DFT results

| Formula | Space group | System | Functional | Remark | Result |
|---|---|---|---|---|---|
| MgBeSe<sub>2</sub> | I-42d | - | r2SCAN meta-GGA | - | lowest zone-centre optic mode frequency (negative when imaginary) 100.2 1/cm; orientation-averaged phonon thermal conductivity at 300 K 18.46 W/mK; lattice thermal conductivity perpendicular to the c axis at 300 K 19.18 W/mK; lattice thermal conductivity parallel to c (300 K) 17.03 W/mK; isotopically pure lattice thermal conductivity κ<sub>pure</sub> at 300 K, averaged over x, y and z 20.26 W/mK |
| NpAgCsS<sub>3</sub> | Cmcm | - | r2SCAN+rVV10 and HSE06 | - | static relative permittivity 10.5 |
| BiLa<sub>3</sub>O<sub>3</sub> | C2/m | - | r2SCAN meta-GGA | - | √⟨u²⟩ per Cartesian component for La at 0 K 0.035 Å; √⟨u²⟩ per Cartesian component for Bi at 0 K 0.035 Å; √⟨u²⟩ per Cartesian component for O at 0 K 0.063 Å |
| Ba<sub>4</sub>AsOTe | Cmcm | - | r2SCAN+rVV10 | - | hyperbolic spectral bandwidth Δ(ħω) 0.00 eV; average interband dielectric loss factor ε″ over the 800–2500 nm band 5.4 |
| Sn<sub>5</sub>GeSe<sub>6</sub> | C2/m | - | PET-MAD-S 1.6 (machine-learned potential) | - | lowest zone-centre optic mode frequency (negative when imaginary) -79.33 1/cm |
| Zn<sub>4</sub>La<sub>3</sub>Si<sub>4</sub> | Immm | - | r2SCAN+rVV10 | - | volume per atom 20.3 Å³/atom |
| V3Fe | Pm-3n | (110) surface, ending in V over Fe and, on the other side, ending in V over V and Fe | r2SCAN meta-GGA | - | γ<sub>avg</sub> 3.11 J/m2; mean tensile surface stress averaged over in-plane directions 0.8 N/m |
| Zn<sub>4</sub>Cd<sub>4</sub>S<sub>5</sub>Te<sub>3</sub> | P3m1 | neutral Zn vacancy (VZn) (next to 4 Te), 48-site supercell | HISS | doubtful: the run may have ended in a false, metastable or unconverged electronic or spin state | theoretical widest gap in the density of states around E<sub>F</sub> 0.717 eV; theoretical energy gap between occupied and unoccupied states 0.000 eV; total spin magnetic moment of the cell 0.000 Bohr magnetons; largest atomic spin magnetic moment 0.025 Bohr magnetons |
| Cu<sub>2</sub>BS<sub>3</sub> | Cc | - | r2SCAN meta-GGA | - | optical absorption per unit volume of a small spherical particle in water between 400 and 700 nm 4.8 μm²/μm³; optical absorption per unit volume of a small spherical particle in water between 700 and 1350 nm 22 μm²/μm³ |
| antifluorite Na<sub>2</sub>Te(110)/orthorhombic LaYO<sub>3</sub>(100) heterojunction | - | - | r2SCAN+rVV10 with HSE06 band edges | - | VBM of Na<sub>2</sub>Te relative to LaYO<sub>3</sub> 1.43 eV; CBM of Na<sub>2</sub>Te relative to LaYO<sub>3</sub> -2.20 eV |
| Yb on ZnSe(001) | - | - | r2SCAN meta-GGA | - | areal energy density of the interface -3.41 J/m2 |
| C<sub>12</sub>H<sub>10</sub>MnN<sub>2</sub>O<sub>6</sub> | C2/c | - | HSE06 hybrid DFT | - | theoretical bandgap energy 2.87 eV |
| melt-quenched amorphous Hf<sub>16.67</sub>Si<sub>16.67</sub>O<sub>66.67</sub> (at.%) | - | O self-interstitial (O<sub>i</sub>), average over sites | r2SCAN meta-GGA | the same calculation in HSE06 failed its lab check; a learned potential made the glass | (1+/0) CTL above the VBM 0.26 eV; acceptor ionization energy (0/1-) 1.28 eV; (1-/2-) CTL above the VBM 1.28 eV; (0/2-) CTL above the VBM 1.28 eV |
| Fe5CoRh2 | I4/mmm | - | DFT-LDA | - | aggregate shear-wave velocity V<sub>S</sub> 3.200 km/s; Debye temperature from elastic wave velocities 469.1 K |
| AgPt<sub>2</sub>Se<sub>4</sub> | P2/m | neutral Ag vacancy (VAg), 28-site supercell | HSE06 hybrid DFT | doubtful: the moment doesn't fit the electron count, so bands are partly filled on this k-mesh | theoretical widest gap in the density of states around E<sub>F</sub> 0.439 eV; theoretical energy gap between occupied and unoccupied states 0.000 eV; total spin magnetic moment of the cell 0.833 Bohr magnetons; largest atomic spin magnetic moment 0.283 Bohr magnetons |
| calcite-type VBO<sub>3</sub> | - | DFT+U geometry obtained with the r2SCAN functional | PBE0 | - | theoretical bandgap energy 3.62 eV |